DFT results

compound  symmetry  theory  remark  result
amorphous Ti39Y35Zr26 oxide  -  r²SCAN+rVV10  a learned potential made the glass  phonon heat capacity Cv(500 K) in the harmonic approximation 0.613 J g⁻¹ K⁻¹; phonon heat capacity Cv(600 K) in the harmonic approximation 0.634 J g⁻¹ K⁻¹
Ca2Rh5Ga2Si  P4/mbm, No. 127  r²SCAN  -  g(EF) 0.26 per eV per atom